DFT results

We ran r2SCAN on Y3RuAg2 in P4/mmm and found that its cell volume is 133.9 Å³, its number of formula units Z is 1 and its volume per atom is 22.32 Å³.
When AlB₄P₄Sb in No. 44 is calculated with PBEsol, the conventional cell volume is 286.6 Å³ and the number of atoms in the cell is 20.
We ran LDA on ZrGeS2Se2 in P-3m1 and found that its volume of the unit cell is 126.7 Å³ and its number of atoms in the cell is 6.
When MgZn₂O₃ in No. 186 is calculated with CHGNet 0.3.0 (machine-learned potential), the volume of the unit cell (12 atoms) is 148.2 Å³.